Compound; Symmetry; Functional; Result
B3PN2; Imm2; PET-OMAD-S (machine-learned potential); "mean linear thermal expansion coefficient at 300 K 2.440 10⁻⁶/K; mean Grüneisen parameter at 300 K 0.748; heat capacity at constant pressure at 300 K 70.26 J/(mol K); entropy at 298.15 K 37.944 J/(mol K)"
Ca5Pd6Ge6; Im-3m; PBEsol, quasi-harmonic to first order, at constant pressure, with the electrons' part, if any; heat capacity at constant pressure at 300 K by PBEsol 416 J/(mol K)